[r²SCAN+rVV10] L12 Pt3Al: net magnetic moment per formula unit = 0.00 μB